Simulation summary

With DFT-PBEsol, we obtain for ScNiCoIn (F-43m) a unit cell volume of 234.1 Å³ and a number of formula units Z of 4.
Calculations on CaB$_{2}$C$_{2}$ (#140) with GAM yield a cell volume of 213.4 Å³ and a number of atoms in the cell of 20.
With PET-MAD-S 1.6 (machine-learned potential), we obtain for V$_{3}$ZnC$_{2}$ (#194) a unit-cell volume (Z = 2) of 130.0 Å³.
With PET-OMat-S (machine-learned potential), we obtain for B20 cobalt monosilicide (#198) a volume of the unit cell (Z = 4) of 86.88 Å³ and a volume per atom of 10.86 Å³.
Calculations on Hf$_{2}$ZrTiO$_{8}$ (#111) with PET-OMAD-S (machine-learned potential) yield a unit cell volume of 127.2 Å³, a number of formula units Z of 1 and a volume per atom of 10.60 Å³.
Calculations on Mg$_{3}$WP$_{3}$ (#63) with DFT-HSE06 yield a unit cell volume of 512.6 Å³ and a number of formula units Z of 4.
Calculations on Nb$_{2}$IrNiSi$_{2}$ (#166) with MACE-MPA-0 (machine-learned potential) yield a unit cell volume (hexagonal axes) of 295.2 Å³, a number of formula units Z of 3 and a volume per atom of 16.40 Å³.
With DFT-PBE, we obtain for tantalum carbide (TaC) (#186) a volume of the unit cell (Z = 4) of 112.7 Å³.
With DFT-HSE06, we obtain for MgNi$_{2}$O$_{4}$ (#141) a conventional cell volume of 275.8 Å³ and a number of formula units Z of 4.
Calculations on BaNiO2 (Cmcm, orthorhombic) with r²SCAN+U yield a volume of the unit cell of 251.2 Å³ and a number of atoms in the cell of 16.
Calculations on Rb$_{2}$SeCl$_{4}$Br$_{2}$ (#139) with BLYP yield a volume of the unit cell of 630.1 Å³ and a number of atoms in the cell of 18.
With DFT-r2SCAN, we obtain for LiHf2Cl6 (P-31m) a volume of the conventional unit cell (Z = 1) of 194.4 Å³.
With B3LYP, we obtain for rock-salt potassium bromide a unit cell volume of 306.6 Å³ and a number of atoms in the cell of 8.
Calculations on SrCo$_{2}$GeN (#63) with DFT-r2SCAN yield a unit cell volume of 293.4 Å³ and a number of formula units Z of 4.
Calculations on SnSi$_{2}$O$_{6}$ (#21) with MACE-MPA-0 (machine-learned potential) yield a unit cell volume of 296.7 Å³ and a number of atoms in the cell of 18.
With DFT-PBE, we obtain for CeIrSi$_{2}$ (#63) a volume of the unit cell (16 atoms) of 296.8 Å³.
With r²SCAN+rVV10, we obtain for Ga$_{2}$GeTe (#122) a volume of the conventional unit cell (Z = 4) of 418.4 Å³.
With r²SCAN+rVV10, we obtain for RbZnP (#194) a volume of the conventional unit cell (Z = 2) of 153.8 Å³.
Calculations on NiNb2O6 (Pbcn) with rev-vdW-DF2 yield a conventional cell volume of 401.0 Å³, a number of formula units Z of 4 and a volume per atom of 11.14 Å³.
With DFT-r2SCAN, we obtain for HfNiPdGa (#216) a unit cell volume (Z = 4) of 240.3 Å³ and a volume per atom of 15.02 Å³.
Calculations on Pd2AuIn3 (P-3m1) with DFT-PBEsol yield a unit cell volume (6 atoms) of 107.7 Å³ and a volume per atom of 17.94 Å³.
Calculations on AgCd$_{2}$AlTe$_{4}$ (#121) with DFT-PBEsol yield a unit-cell volume of 511.4 Å³, a number of formula units Z of 2 and a volume per atom of 31.96 Å³.
Calculations on PdGa2Se4 (I4/m) with r²SCAN+rVV10 yield a volume of the unit cell of 327.2 Å³ and a number of atoms in the cell of 14.
With DFT-r2SCAN, we obtain for manganese monogermanide (MnGe) (#194) a unit-cell volume of 65.12 Å³ and a number of formula units Z of 2.
Calculations on GaIn$_{3}$PAs$_{3}$ (#38) with DFT-PBE yield a volume of the unit cell (16 atoms) of 437.2 Å³.
With MACE-MPA-0 (machine-learned potential), we obtain for InGaAlAs3 (Imm2) a unit cell volume of 305.7 Å³ and a number of atoms in the cell of 12.
With MACE-MPA-0 (machine-learned potential), we obtain for HfTiSn$_{2}$S$_{8}$ (#12) a conventional cell volume of 551.1 Å³ and a number of atoms in the cell of 24.
Calculations on B20 iron monosilicide with PET-MAD-S 1.6 (machine-learned potential) yield a volume of the unit cell (Z = 4) of 85.70 Å³.
Calculations on AlPb$_{2}$NbO$_{6}$ (#25) with DFT-PBE yield a cell volume (10 atoms) of 127.0 Å³ and a volume per atom of 12.70 Å³.
Calculations on Al2TeS4 (C2/m) with rev-vdW-DF2 yield a unit cell volume (14 atoms) of 323.3 Å³ and a volume per atom of 23.09 Å³.
Calculations on Ag$_{4}$Au$_{4}$Ga$_{2}$Sb (#12) with DFT-PBEsol yield a unit cell volume (Z = 2) of 383.9 Å³ and a volume per atom of 17.45 Å³.
With DFT (LDA), we obtain for B1 lead selenide a unit-cell volume (Z = 4) of 216.3 Å³.